DFT results

rigid-ion Morse (force field) gives rhombohedral MgZrO3 [R3c] a cell volume (hexagonal axes, Z = 6) of 352.1 Å³ and a volume per atom of 11.74 Å³.
BLYP predicts that monoclinic Na2TaNbO6 [C2] has a cell volume (20 atoms) of 288.5 Å³.
r²SCAN predicts that tetragonal La2CoIrGe2 [P-4m2] has a cell volume (Z = 1) of 130.1 Å³.
r²SCAN predicts that trigonal Ni2Pt [P-3m1] has a cell volume (Z = 1) of 37.54 Å³.
PET-MAD-S 1.6 (machine-learned potential) gives monoclinic LiN3 [C2/m] a cell volume of 85.89 Å³ and a number of formula units Z of 2.
r2SCAN+U predicts that Ge2V2O7 [C2/c] has a cell volume of 560.6 Å³, a number of atoms in the cell of 44 and a volume per atom of 12.74 Å³.
PBEsol gives WFeSi [F-43m] a cell volume (12 atoms) of 166.1 Å³ and a volume per atom of 13.84 Å³.
r²SCAN gives MnSiP2 [I-42d] a cell volume of 313.1 Å³, a number of atoms in the cell of 16 and a volume per atom of 19.57 Å³.
MACE-MPA-0 (machine-learned potential) gives orthorhombic ScV3NiN5 [Amm2] a cell volume of 298.7 Å³, a number of atoms in the cell of 20 and a volume per atom of 14.93 Å³.
r²SCAN predicts that orthorhombic Ti3Nb2B6 [Cmmm] has a cell volume of 227.0 Å³ and a number of atoms in the cell of 22.
r²SCAN gives triclinic Ta2Nb2Ru5Co [P-1] a cell volume (Z = 2) of 300.6 Å³.
HSE06 gives trigonal LaCu3Se3 [P-31m] a cell volume of 301.6 Å³, a number of atoms in the cell of 14 and a volume per atom of 21.54 Å³.